Calculated properties

With DFT (PBEsol), we obtain for ScNiO3 (Pnma) an enthalpy of formation of -2.24 eV per atom. With DFT (r2SCAN), we obtain for Rb3Pa2O5F2 (I4/mmm) a saturation magnetic polarisation Js of 0.051 T and a spin polarisation P(EF) of 100 %.